Simulation summary

According to PBEsol+SOC, CoFeB (Ima2) has a net magnetic moment per formula unit of 3.06 μB.
At the r2SCAN level, MoCoAs (Pnma) shows a net magnetic moment of 0.07 μB/formula unit.
According to r2SCAN, NiMnSc6 (P21/m) has a magnetic moment per formula unit of 0.10 μB.
At the r2SCAN level, CaSi2P2O2 (Fdd2) shows a net magnetic moment per formula unit of 0.00 μB.
At the HSE06 level, Li6NBr3 (Fm-3m) shows a total magnetic moment of 0.00 μB per formula unit.
According to PBEsol, CrCo2PtN (P4/mmm) (remark: another spin order may be lower) has a net magnetic moment of 3.92 μB/formula unit.
According to PBE, Y2CoNi5 (R3m) has a magnetic moment per formula unit of 1.65 μB.
According to HSE06+D3, LiMgInTe3 (C2221) has a net magnetic moment of 0.00 μB per formula unit.